{"formula": "LaAuSb2", "sg": "P4/nmm", "xc": "DFT (PBE)", "volume of the unit cell (Z = 2) [Å³]": 212.7}
{"formula": "ScPd5Sb", "sg": "P4/mmm", "xc": "AM05", "volume of the unit cell (Z = 1) [Å³]": 117.0}
{"formula": "SrGeP2O8", "sg": "C2/m", "xc": "DFT (PBEsol)", "volume of the unit cell [Å³]": 293.3, "number of atoms in the cell": 24, "volume per atom [Å³]": 12.22}
{"formula": "Ge3Hf3N8", "sg": "P-6", "xc": "DFT (PBE)", "volume of the unit cell (14 atoms) [Å³]": 209.2}